{"compound": "AlB2-type TbB2", "method": "HSE06+D3", "unit cell volume (3 atoms) [Å³]": 35.37}
{"compound": "C54-TiSi2", "method": "DFT-PBE", "volume of the conventional unit cell [Å³]": 341.8, "number of formula units Z": 8}
{"compound": "TaHfN", "space_group": "Pmn2_1", "method": "MACE-MPA-0 (machine-learned potential)", "unit-cell volume (6 atoms) [Å³]": 86.55}
{"compound": "TbRbSe2", "space_group": "R-3m", "method": "r2SCAN+rVV10", "cell volume V (hexagonal axes) [Å³]": 364.7, "number of atoms in the cell": 12}